Na2TeF6 (space group P-31m) by DFT-PBEsol -> shear modulus (Hill average) 19.19 GPa, Young's modulus (Hill average) 49.53 GPa, elastic constant C11 58.75 GPa, elastic constant C12 25.12 GPa, elastic constant C13 32.78 GPa
BaPtN (space group P42/mmc) by MACE-MPA-0 (machine-learned potential) -> shear modulus (Hill average) 29.91 GPa, Young's modulus (Hill average) 79.20 GPa, elastic constant C11 165.8 GPa, elastic constant C12 67.10 GPa, elastic constant C13 40.47 GPa, elastic constant C33 89.54 GPa
trigonal ZnWF6 (space group P312) by DFT-PBEsol -> shear modulus (Hill average) 23.61 GPa, Young's modulus (Hill average) 62.17 GPa, elastic constant C11 70.92 GPa, elastic constant C12 39.62 GPa, elastic constant C13 48.83 GPa, elastic constant C33 110.1 GPa
tetragonal TiRuIr2 (space group P4/mmm) by MACE-MPA-0 (machine-learned potential) -> shear modulus (Hill average) 146.8 GPa, Young's modulus (Hill average) 375.8 GPa, elastic constant C11 432.1 GPa, elastic constant C12 215.6 GPa, elastic constant C13 206.9 GPa, elastic constant C33 440.3 GPa
tetragonal Ir8Ge (space group I4/mmm) by PET-OMat-S (machine-learned potential) -> shear modulus (Hill average) 91.32 GPa, Young's modulus (Hill average) 247.9 GPa, elastic constant C11 439.1 GPa, elastic constant C12 222.2 GPa, elastic constant C13 218.4 GPa, elastic constant C33 414.6 GPa
tetragonal Fe4Pt4Ni (space group I4/mmm) by MACE-MPA-0 (machine-learned potential) -> shear modulus (Hill average) 76.69 GPa, Young's modulus (Hill average) 203.3 GPa, elastic constant C11 312.8 GPa, elastic constant C12 123.3 GPa, elastic constant C13 164.1 GPa, elastic constant C33 225.4 GPa
Fe3CoPt2Ni6 (space group Pm) by MACE-MPA-0 (machine-learned potential) -> shear modulus (Hill average) 88.08 GPa, Young's modulus (Hill average) 230.1 GPa, highest zone-centre vibration of the computed cell 242.8 cm⁻¹, energy of mixing from FePtNi2 and FeCoNi2 in the Pm structure 2.041 meV/atom, Poisson's ratio (Hill average) 0.306, longitudinal speed of sound in a polycrystal 5.333 km/s
rhombohedral CsBiSTe (space group R3m) by MACE-MPA-0 (machine-learned potential) -> shear modulus (Hill average) 14.19 GPa, Young's modulus (Hill average) 36.53 GPa, elastic constant C11 49.96 GPa, elastic constant C12 16.97 GPa, elastic constant C13 18.93 GPa, elastic constant C33 48.12 GPa
MgYGaO4 (space group Imma) by PET-OMAD-S (machine-learned potential) -> shear modulus (Hill average) 74.65 GPa, Young's modulus (Hill average) 192.3 GPa, Poisson's ratio (Hill average) 0.288, longitudinal speed of sound in a polycrystal 7.169 km/s, transverse speed of sound in a polycrystal 3.910 km/s, elastic Debye temperature 567.2 K
orthorhombic Ta3W2C5 (space group Immm) by MACE-MPA-0 (machine-learned potential) -> shear modulus (Hill average) 168.4 GPa, Young's modulus (Hill average) 439.3 GPa, Poisson's ratio (Hill average) 0.304, longitudinal speed of sound in a polycrystal 6.371 km/s, transverse speed of sound in a polycrystal 3.378 km/s, elastic Debye temperature 506.6 K
monoclinic TiNb3Si8 (space group Cm) by MACE-MPA-0 (machine-learned potential) -> shear modulus (Hill average) 76.23 GPa, Young's modulus (Hill average) 198.7 GPa, highest zone-centre vibration of the computed cell 375.6 cm⁻¹, energy of mixing from NbSi2 and TiSi2 in the Cmcm structure -10.61 meV/atom, Poisson's ratio (Hill average) 0.303, longitudinal speed of sound in a polycrystal 7.231 km/s
monoclinic Al4TiO8 (space group C2/m) by HSEsol -> shear modulus (Hill average) 106.5 GPa, Young's modulus (Hill average) 270.2 GPa, highest zone-centre vibration of the computed cell 916.0 cm⁻¹, Poisson's ratio (Hill average) 0.269, longitudinal speed of sound in a polycrystal 9.619 km/s, transverse speed of sound in a polycrystal 5.411 km/s
hexagonal La2LiCuSi2 (space group P-6m2) by MACE-MPA-0 (machine-learned potential) -> shear modulus (Hill average) 33.97 GPa, Young's modulus (Hill average) 84.89 GPa, elastic constant C11 122.6 GPa, elastic constant C12 28.80 GPa, elastic constant C13 42.83 GPa, elastic constant C33 59.12 GPa
half-Heusler NbIrGe by PET-OMat-S (machine-learned potential) -> shear modulus (Hill average) 72.29 GPa, Young's modulus (Hill average) 192.4 GPa, elastic constant C11 265.7 GPa, elastic constant C12 152.1 GPa, elastic constant C44 84.91 GPa, Poisson's ratio (Hill average) 0.331
rhombohedral Cs3TeO3F3 (space group R3) by SevenNet-l3i5 (machine-learned potential) -> shear modulus (Hill average) 9.86 GPa, Young's modulus (Hill average) 26.47 GPa, elastic constant C11 40.38 GPa, elastic constant C12 20.95 GPa, elastic constant C13 23.89 GPa, elastic constant C33 33.91 GPa
tetragonal ordered GaP0.6Sb0.4 (space group I-4m2) by PET-OMAD-S (machine-learned potential) -> shear modulus (Hill average) 35.39 GPa, Young's modulus (Hill average) 89.83 GPa, elastic constant C11 119.3 GPa, elastic constant C12 27.25 GPa, elastic constant C13 49.11 GPa, elastic constant C33 94.60 GPa
tetragonal LiY2Cu2 (space group P4/mbm) by PET-OMat-S (machine-learned potential) -> shear modulus (Hill average) 15.09 GPa, Young's modulus (Hill average) 41.58 GPa, elastic constant C11 66.77 GPa, elastic constant C12 54.51 GPa, elastic constant C13 46.29 GPa, elastic constant C33 80.64 GPa
cubic Hf4Zr4Mo3WIr4 (space group P-43m) by PET-MAD-S 1.6 (machine-learned potential) -> shear modulus (Hill average) 68.93 GPa, Young's modulus (Hill average) 180.6 GPa, highest zone-centre vibration of the computed cell 221.4 cm⁻¹, energy of mixing from HfZrMoIr and HfZrWIr in the F-43m structure 0.599 meV/atom, Poisson's ratio (Hill average) 0.310, longitudinal speed of sound in a polycrystal 4.302 km/s
rhombohedral La2SnTe (space group R-3m) by PET-OMat-S (machine-learned potential) -> shear modulus (Hill average) 21.86 GPa, Young's modulus (Hill average) 56.49 GPa, elastic constant C11 73.05 GPa, elastic constant C12 26.01 GPa, elastic constant C13 37.30 GPa, elastic constant C33 59.95 GPa
tetragonal Pd5CuP (space group P4/mmm) by SevenNet-l3i5 (machine-learned potential) -> shear modulus (Hill average) 48.96 GPa, Young's modulus (Hill average) 131.9 GPa, elastic constant C11 207.4 GPa, elastic constant C12 134.1 GPa, elastic constant C13 104.4 GPa, elastic constant C33 199.9 GPa
Ba2SrNBi (space group P4/mmm) by AM05 -> shear modulus (Hill average) 29.00 GPa, Young's modulus (Hill average) 69.96 GPa, elastic constant C11 74.95 GPa, elastic constant C12 20.44 GPa, elastic constant C13 20.87 GPa, elastic constant C33 83.63 GPa
rhombohedral HgZn3S3Te (space group R3m) by Stillinger-Weber (force field) -> shear modulus (Hill average) 24.28 GPa, Young's modulus (Hill average) 67.15 GPa, elastic constant C11 143.7 GPa, elastic constant C12 79.16 GPa, elastic constant C13 79.23 GPa, elastic constant C33 108.1 GPa
tetragonal Ba4SbTe2F (space group I4/mmm) by DFT-PBEsol -> shear modulus (Hill average) 17.02 GPa, Young's modulus (Hill average) 42.34 GPa, elastic constant C11 75.23 GPa, elastic constant C12 7.20 GPa, elastic constant C13 7.13 GPa
orthorhombic Al2Ga2AsSb3 (space group Pmm2) by PET-MAD-S 1.6 (machine-learned potential) -> shear modulus (Hill average) 30.89 GPa, Young's modulus (Hill average) 77.76 GPa, highest zone-centre vibration of the computed cell 335.0 cm⁻¹, energy of mixing from Ga4AsSb3 and Al4AsSb3 in the Pmm2 structure 4.849 meV/atom, Poisson's ratio (Hill average) 0.259, Vickers hardness (empirical estimate) 4.664 GPa